Calculated properties

With DFT (r2SCAN), we obtain for Zr₆NiAl₂ in P6̄2m, No. 189 a bulk modulus B0 of 109 GPa.
Measurements on BaSe (Fm-3m) find a bulk modulus of 41.5 GPa. Calculations on rock-salt BaSe in Fm-3m with PET-OMAD, Reuss's bound at 300 K, on a structure that the potential relaxed and DFT didn't yield a bulk modulus B0 of 36 GPa.